Formula & Symmetry & Method & Result \\
\hline
Rh$_6$Pt & C2/m & r2SCAN & cell volume V (14 atoms) 195.2 Å³ \\
Al & - & PBEsol & unit cell volume 64.95 Å³; number of atoms in the cell 4 \\
LaCo$_2$B$_2$ & I4/mmm & r2SCAN & cell volume V (10 atoms) 131.7 Å³ \\
Y2MnNpO8 & C2/m & r2SCAN & cell volume V (Z = 2) 332.6 Å³ \\
NiSi$_3$ & Cmce & r2SCAN & unit cell volume (32 atoms) 417.6 Å³ \\
InGeSb & P6$_3$mc & OFR2 & conventional cell volume (Z = 2) 154.6 Å³ \\
LiScO$_2$ & P4$_1$2$_1$2 & rigid-ion Morse (force field) & unit cell volume 216.1 Å³; number of formula units Z 4 \\
Zr$_2$SeTe$_3$ & P3m1 & rVV10 & volume of the unit cell 363.8 Å³; number of atoms in the cell 12 \\
Co$_5$CrO$_{12}$ & P$\bar{1}$ & r2SCAN+U+rVV10 & unit cell volume 179.6 Å³; number of formula units Z 1 \\
CoNiFeCu & Pmm2 & PBEsol & cell volume V (Z = 2) 86.35 Å³ \\
Fr3IrF6 & Fm-3m & r2SCAN+D3(BJ) & volume of the conventional unit cell 903.0 Å³; number of formula units Z 4; volume per atom 22.58 Å³ \\
BaPtIn & P-6m2 & PBEsol & unit cell volume (Z = 1) 86.46 Å³; volume per atom 28.82 Å³ \\
Nb2CoAlS2 & Pm & PBEsol & unit cell volume (Z = 1) 88.76 Å³; volume per atom 14.79 Å³ \\
TaNb4Ru5 & C2/m & r2SCAN & cell volume 315.2 Å³; number of formula units Z 2 \\
Pb$_2$ZrTiO$_6$ & I4/m & PBEsol & cell volume V 259.2 Å³; number of atoms in the cell 20 \\
CoMnO$_2$ & R$\bar{3}$m & rigid-ion Morse (force field) & unit-cell volume (hexagonal axes, 12 atoms) 122.7 Å³; volume per atom 10.23 Å³ \\